C12H10Cl2HgN2O4 (P-1), (001) biaxial strain, ε = -3% by rVV10 -> effective mass of electrons 4.04 mₑ